r2SCAN+U+rVV10 gives Ni2MnF6 (P42/mnm) a largest altermagnetic band splitting of 0.15 eV, an average altermagnetic spin splitting of 0.056 eV and an altermagnetic (AM) stabilisation energy ΔE = min(E_non-AM) − min(EAM) of 7.3 meV per magnetic atom.